Simulation summary

1. Nb5Al3C (P63/mcm): PET-OMAD-S (machine-learned potential) conventional cell volume (18 atoms) 277.7 Å³